According to DFT-r2SCAN, Mg₈Ga₂Si (space group C2/m, No. 12) has a real permittivity ε′ at 633 nm of -11 and an imaginary part of the relative permittivity at 633 nm of 38.
At the DFT-r2SCAN level, a neutral Sc vacancy (VSc) in Sc₆In₂O (space group Fm-3m, No. 225) (cell size N_atoms = 36) shows a mean outward relaxation of the nearest neighbours around the defect of 0.109 angstrom and a maximum atomic displacement in the host lattice of 0.117 angstrom.
According to r²SCAN+rVV10, LiNpSn₂Cl₈ (space group P-1, No. 2) has a magnitude of m_s(Np) with SOC of 3.55 μB and a net μ_spin (SOC) of 3.88 μB per formula unit.
According to DFT-r2SCAN, Ba₂Nd₂Fe₄O₁₁ (space group Cmmm, No. 65) has a T_N (without 4f moments) of 738 K, a mean-field ordering temperature excluding 4f moments of 1070 K, a Weiss constant θ without 4f-electron moments of -1050 K, a magnon band width of 138 meV and a spin-wave velocity v_sw (maximum) of 47 km/s.
At the r²SCAN+U level, CuMn₂CrO₆ (space group P1, No. 1) (for T = 300 K) shows an upper cut-off frequency enclosing 50% of the integrated spectral thermal conductivity κ(ω) of 83 cm-1 and an upper cut-off frequency enclosing 90% of the integrated spectral thermal conductivity κ(ω) of 206 cm-1.
At the HSE06 with spin–orbit coupling level, AuAsO₃ (space group C2/m, No. 12) shows an intrinsic S at T = 300 K along the principal axis with the smallest σ of -235 μV/K, an intrinsic S at T = 600 K along the principal axis with the smallest σ of -128 μV/K and an intrinsic S at T = 900 K along the principal axis with the smallest σ of -86 μV/K.
According to DFT-HSE06, Tl₃Mg₂PaSe₆ (space group C2/m, No. 12) has a calculated min. direct gap of 2.04 eV, a calculated fundamental gap including spin–orbit effects of 1.67 eV and a calculated lowest direct energy gap with spin–orbit effects of 1.93 eV.
At the DFT-r2SCAN level, DyPd₂Ge₂ (space group I4/mmm, No. 139) (remark: metallic, and in good metals electrons carry most of the heat) shows an electronic contribution to the thermal conductivity at 300 K (Wiedemann–Franz law) of 35 W m-1 K-1, a bulk-to-shear modulus ratio of 3.20, a longitudinal wave speed c_L of 4.31 km/s, a transverse wave speed c_T of 2.03 km/s, an average acoustic velocity of 2.28 km/s, a Debye temperature T_D of 259 K and a theoretical minimum κ_L of 0.68 W m-1 K-1.
According to r²SCAN+DMFT at 600 K with a fixed double counting, paramagnetic, MgFe₂Ni₃Sb₃ (space group P3m1, No. 156) has a band gap of the paramagnetic state from DMFT of 0.0 eV, a maximum root-mean-square z component of the instantaneous local moment in DMFT of 2.85 μB and a DMFT long-time local moment along one axis in the paramagnetic state, maximum over sites of 2.68 μB.
At the DFT-r2SCAN level, alpha-barium pentafluoroaluminate shows a 44 component of the elastic stiffness tensor in Voigt notation of 27.2 GPa, a 55 component of the elastic stiffness tensor in Voigt notation of 26.4 GPa and a 66 component of the elastic stiffness tensor in Voigt notation of 45.5 GPa.
At the DFT-r2SCAN level, LaSc₂Fe₉ (space group R-3m, No. 166) (remark: metallic, and in good metals electrons carry most of the heat) shows a bulk-to-shear modulus ratio of 2.06, a longitudinal wave speed c_L of 5.31 km/s, a transverse wave speed c_T of 2.88 km/s, an average acoustic velocity of 3.22 km/s, a Debye temperature T_D of 388 K and a theoretical minimum κ_L of 1.0 W m-1 K-1.
At the HISS level, a free-standing 2D crystal of HgPtCl₆ (space group C2/m, No. 12) (thickness of 2 layers) shows a calculated energy band gap of 3.18 eV.
At the rVV10 level, Sn₃Se₄Te₂ (space group P-3m1, No. 164) (in the Pt₃Se₄Te₂ lattice) shows a lowest ω_opt(Γ) (< 0 if imaginary) of 39.07 cm-1.
According to r²SCAN+rVV10, iron(110)/rhodium trifluoride (10-14) (remark: this method failed a lab check: work of separation) has a work of separation of 3.22 J m⁻².
At the DFT-HSE06 level, Rb₂AlNp₃O₁₂ (space group R-3m, No. 166) shows a magnitude of the largest Np magnetic moment within atomic spheres of 0.65 μB.
At the DFT-HSE06 level, ZnNbVO₆ (space group Cm, No. 8) (+1% strain applied along the [100] axis) shows a V/N of 11.8 Å3/atom.
According to DFT-HSE06, the (100) surface of Sr3Cu3(PO4)4 (space group C2/c) (ending in Cu over O, from the bulk band edges) has a surface EA of 3.92 eV.
According to DFT-r2SCAN, Y₃CS₂ (space group C2/m, No. 12) has a per-atom electron population of the occupied Y(4d) states of 2.0, a per-atom electron population of the occupied C(2p) states of 3.4, a C 2p-band center vs. E_F (occupied states) of -2.30 eV, a per-atom electron population of the occupied S(3p) states of 4.7 and a S 3p-band center vs. E_F (occupied states) of -5.04 eV.
At the DFT-HSE06 level, orthorhombic cadmium stannate shows an E_form of -1.35 eV per atom.
At the r²SCAN shifted to the HSE06 gap level, SrAlPuO₆ (space group P-31c, No. 163) shows a long-wavelength refractive index of 2.11, an ion-clamped dielectric constant of 4.46, a refractive index at 589 nm of 2.22, a long-wavelength birefringence of 0.189, a birefringence value (Δn) at λ = 589 nm of 0.231 and an Abbe number of 11.
At the DFT-r2SCAN level, the (001) surface of Sr2ScO3F (space group P4/nmm) (ending in F over Sr, from the bulk band edges) shows a surface EA of -0.10 eV.
According to DFT-r2SCAN, the In 3d photoelectron line of B82 Ni₂In (reference: indium, in space group 139) has a binding energy relative to the Fermi level of 443.24 eV, a chemical shift of the core level of -0.66 eV, a core-level shift excluding final-state screening of -0.69 eV and a relaxation contribution to the binding energy shift of 0.03 eV.
According to DFT-r2SCAN, PrClF₂ (space group P2₁/m, No. 11) has a calculated density of 4.87 g cm⁻³ and an energy relative to the most stable decomposition products of 6 meV atom⁻¹.
According to DFT-r2SCAN, Ca₂MgAg₅ (space group I4/mmm, No. 139) has a plasma frequency of 5.70 eV, a root-mean-square Fermi velocity of 8.91 ×10⁵ m/s, an interconnect figure of merit ρλ of 14.1 ×10⁻¹⁶ Ω m², a smallest intraband plasma frequency of 5.58 eV, a Drude plasma energy (maximum over directions) of 5.93 eV and an electrical resistivity times electron mean free path (ρ·λ) for transport along the best axis of 13.2 ×10⁻¹⁶ Ω m².
At the r²SCAN+rVV10 level, C₆H₁₄Cl₆N₂Pt (space group R-3m, No. 166) shows a dE_g/dP of -22.5 meV/GPa, a calculated hydrostatic deformation potential of the gap (dE_g/dlnV) of 0.47 eV, a calculated dE_g^dir/d ln V of 0.47 eV and a bulk modulus −V(∂P/∂V) of 20.8 GPa.
According to r²SCAN+U, ZnCoO3 (space group C2/c) has a highest lattice vibrational frequency of 738 cm-1, a centroid of the phonon DOS of 399 cm-1, a Debye temperature from the mean lattice vibrational frequency of 765 K, a maximum phonon gap of 46 cm-1, a zero-point energy of 74.1 meV atom⁻¹ and a mass-specific isochoric heat capacity at 298 K of 0.523 J/(g K).
According to r²SCAN+rVV10, Al₂CTe (space group I-42d, No. 122) has a V/N of 18.6 Å3/atom.
At the DFT-r2SCAN level, Pd₆Pt₃Ga (space group P2₁/m, No. 11) shows a d_NN(Pd–Ga) of 2.55 angstrom, a nearest-neighbour spacing d(Pd–Pd) of 2.69 angstrom, a d_NN(Pd–Pt) of 2.72 angstrom and a nearest-neighbour spacing d(Pt–Pt) of 2.75 angstrom.
At the r²SCAN+rVV10 level, Na₂Pb(OH)₆ (space group R-3, No. 148) shows a basal-plane hole effective mass of 5.1 m₀ and a hole eff. mass (c direction) of 9.1 m₀.
At the r²SCAN+rVV10 level, vanadium nitride (100)/palladium sulfide (001) (remark: this method failed a lab check: work of separation) shows a work of separation of 1.40 J m⁻².
According to DFT-r2SCAN, Nb2C (space group P-3m1) (at 600 K) (remark: metallic, and in good metals electrons carry most of the heat; by r2SCAN, their part is 32 W/(m K) at 300 K; the lattice part leaves out scattering by electrons, so may be too high) has a κ_L along a of 88 W m-1 K-1, a lattice thermal conductivity κ_l in the b direction of 88 W m-1 K-1 and a phonon thermal conductivity parallel to c of 25 W m-1 K-1.
According to DFT-r2SCAN, YCo₂GeSi (space group I4mm, No. 107) has a real permittivity ε′ at 633 nm of -2.8 and an imaginary part of the relative permittivity at 633 nm of 13.